Simulation summary

CsRu(PO₄)₂ [R3̄, rhombohedral] / r2SCAN / energy above hull: 0.0 meV/atom / cohesive energy: 5.04 eV/atom / density: 3.79 g/cm³